Simulation summary

- KICl2 [P6_3/mmc, #194], (11-20) surface, d_slab = 12.5 Å: DFT (r2SCAN) VBM depth below vacuum 6.03 eV
- ZnCdTe2 [I-42d, #122], (110) surface: DFT (r2SCAN) VBM depth below vacuum 5.48 eV
- RbNTeO3F4 [P-1, #2], (100) surface, outermost layer O, subsurface O, half a layer of N2F4 and Rb, from the bulk band edges: DFT (r2SCAN) VBM depth below vacuum 8.04 eV
- CuAlTeSe [I212121], (101) surface, ending in Se over Al, from the bulk band edges: DFT (r2SCAN) VBM depth below vacuum 5.38 eV
- MnTiO4 [I-4m2, #119], (100) surface, d_slab = 7.4 Å: vdW-DF-C09 VBM depth below vacuum 6.10 eV
- PtZrSSe3 [Pm, #6], atomically thin sheet, 3-layer slab: r²SCAN+D3(BJ)-ATM (remark: doubtful) VBM depth below vacuum 5.35 eV
- MnAs2F12 [P-1, #2], atomically thin sheet, thickness 1 layer: hybrid DFT (HSE06) VBM depth below vacuum 10.11 eV
- CoCuK2H6, thin (11-20)-oriented layer, film thickness ~11 Å, plane indexed on the ordered lattice, F replacing the outermost H atoms: DFT (PBEsol) VBM depth below vacuum 4.32 eV
- YBO3 [R-3c, #167], (10-14) surface: DFT (r2SCAN) VBM depth below vacuum 6.17 eV
- AlCd2AgSe4 [I-42m, #121], (110) surface, outermost layer Se, subsurface 2 Cd, from the bulk band edges: r²SCAN+rVV10 VBM depth below vacuum 6.00 eV
- CdCu2SiS4 [I-42m, #121], (105) surface, outermost layer S, subsurface Cu, Si, S and S, from the bulk band edges: hybrid DFT (HSE06) VBM depth below vacuum 5.91 eV
- BaCa2MgSi2O8 [P-3], (0001) surface: DFT (r2SCAN) VBM depth below vacuum 5.77 eV